First-principles data

BaNi₂C₂ (Cmmm) | r²SCAN | cell volume V (Z = 2): 171.1 Å³ | volume per atom: 17.11 Å³
Li6MgCl8 (Fm-3m) | SevenNet-0 (machine-learned potential) | cell volume V: 1097 Å³ | number of atoms in the cell: 60
rock-salt LiF | r²SCAN | cell volume V: 63.53 Å³ | number of atoms in the cell: 8
IrNiGe (P6₃/mmc) | PBEsol | cell volume V: 78.94 Å³ | number of formula units Z: 2
monazite-type EuPO₄ | r²SCANh | cell volume V: 282.0 Å³ | number of atoms in the cell: 24 | volume per atom: 11.75 Å³
Zr₄WMo₃B₄N₄ (Pmm2) | r²SCAN | cell volume V: 179.0 Å³ | number of formula units Z: 1
TmMgGa (P6̄2m) | r²SCAN | cell volume V (9 atoms): 194.0 Å³ | volume per atom: 21.55 Å³
HfCo₂Si₂ (I4/mmm) | r²SCAN | cell volume V: 130.7 Å³ | number of atoms in the cell: 10 | volume per atom: 13.07 Å³
ordered Zn₀.₇₅Hg₀.₂₅S₀.₇₅Se₀.₂₅ (Pm) | r²SCAN | cell volume V (8 atoms): 174.4 Å³
SbAsO3 (Cc) | r²SCAN+rVV10 | cell volume V: 2691 Å³ | number of formula units Z: 32
TaRu₂Zn (P4/mmm) | r²SCAN | cell volume V (4 atoms): 58.04 Å³
Ba₂GaNpO₆ (Fm3̄m) | r²SCAN | cell volume V (40 atoms): 573.2 Å³